First-principles data

The 197Au Mössbauer spectrum of MgAu2Zn (space group Fm-3m) was studied in DFT-r2SCAN, where its nuclear quadrupole splitting of Au equals 0.00 mm/s.